{"formula": "Ag2MgAlTe4", "sg": "I-4, tetragonal", "xc": "r2SCAN+rVV10", "normalized first moment of the occupied Te 5p projected density of states about E_F [eV]": -2.19}
{"formula": "Sr2MgIr3Sn4", "sg": "P-4m2, tetragonal", "xc": "DFT (r2SCAN)", "remark": "metallic, and in good metals electrons carry most of the heat", "B/G ratio": 3.95, "longitudinal sound velocity [km s⁻¹]": 3.74, "sound velocity v_T (shear mode) [km s⁻¹]": 1.63, "average acoustic velocity [km s⁻¹]": 1.84, "T_D [K]": 192, "minimum lattice contribution to the thermal conductivity [W/m-K]": 0.48}